First-principles data

Formula	Space group	Functional	Result
Mg2Au3Ag3	#71	DFT (r2SCAN)	volume of the conventional unit cell (16 atoms) 280.2 Å³
thallium bismuth ditelluride (TlBiTe2)	#166	HSEsol	unit cell volume (hexagonal axes, Z = 3) 406.7 Å³
ordered Zr0.75Ti0.25N	#139	DFT (PBEsol)	cell volume V 180.1 Å³; number of atoms in the cell 16
Sc4InGaC2	P-6m2	hybrid DFT (HSE06)	volume of the unit cell 143.4 Å³; number of formula units Z 1
strontium fluorotitanate (SrTiF6)	#166	DFT (r2SCAN)	unit cell volume (hexagonal axes) 309.9 Å³; number of atoms in the cell 24
Li2PtSb	#216	SevenNet-0 (machine-learned potential)	unit-cell volume (Z = 4) 258.5 Å³; volume per atom 16.16 Å³
Na3N	R-3m	r²SCAN+rVV10	cell volume V (hexagonal axes) 2112 Å³; number of formula units Z 18; volume per atom 29.33 Å³
MnGa4	#229	PET-OMat-S (machine-learned potential)	cell volume V (10 atoms) 176.6 Å³
B2PN	#8	DFT (PBEsol)	unit cell volume (Z = 4) 137.8 Å³
Bi2Ga2AlN5	I-4m2	PET-OMAD-S (machine-learned potential)	unit-cell volume 285.6 Å³; number of atoms in the cell 20
BiICl2	#12	r²SCAN+rVV10	unit cell volume (16 atoms) 563.5 Å³; volume per atom 35.22 Å³
SrSi2S5	R-3c	DFT (r2SCAN)	volume of the unit cell (hexagonal axes) 4568 Å³; number of formula units Z 24
1T-titanium(IV) telluride	-	DFT (LDA)	conventional cell volume 76.25 Å³; number of atoms in the cell 3
Mg4CdHgZn2S8	Cm	DFT (PBEsol)	volume of the unit cell 712.3 Å³; number of atoms in the cell 32; volume per atom 22.26 Å³
CrMoPt4	#123	DFT (PBEsol)	conventional cell volume 86.07 Å³; number of formula units Z 1
ScNbRuFe	#99	DFT (PBEsol)	volume of the conventional unit cell 59.64 Å³; number of atoms in the cell 4
BaCF	#12	SevenNet-l3i5 (machine-learned potential)	unit cell volume 272.7 Å³; number of atoms in the cell 12; volume per atom 22.73 Å³
HfTa2Se6	#12	r²SCAN+rVV10	cell volume 414.7 Å³; number of atoms in the cell 18
tungstia (WO3)	#166	DFT (PBE)	unit cell volume (hexagonal axes, 12 atoms) 169.3 Å³
BeTe	F-43m	DFT (r2SCAN)	unit-cell volume 181.0 Å³; number of formula units Z 4
CaGa2O4	Pna21	B3LYP	unit cell volume (56 atoms) 757.7 Å³
ScBi2AlO6	#146	vdW-DF-C09	conventional cell volume (hexagonal axes) 396.4 Å³; number of atoms in the cell 30
Zr2SSe2Te	P3m1	r²SCAN+rVV10	unit cell volume 157.2 Å³; number of formula units Z 1; volume per atom 26.21 Å³
CrRhMoO6	P42nm	r²SCAN+U	cell volume (Z = 2) 189.4 Å³